{"formula": "MgZnF4", "sg": "Pnc2", "xc": "r2SCAN", "gravimetric heat capacity at constant volume (298 K) [J/g·K]": 0.754}
{"formula": "Ag₂BaSnSe₄(100) grown on AgCuS(110)", "xc": "r2SCAN+rVV10", "work of separation [J/m^2]": 0.753, "smallest cross-interface atomic separation [Å]": 2.39, "interface dipole [eV]": -0.320}
{"formula": "V₁₂Pt₃Si", "sg": "Pmmm", "xc": "r2SCAN", "interband part of Im ε(ω) at a photon energy of 3 eV": 17, "interband part of Im ε(ω) at a photon energy of 5 eV": 9.6}
{"formula": "62.5Si₃N₄–37.5AlN glass (mol%)", "xc": "r2SCAN+rVV10", "remark": "a learned potential made the glass", "high-frequency dielectric constant ε∞": 4.19, "relative permittivity εr (static)": 9.13}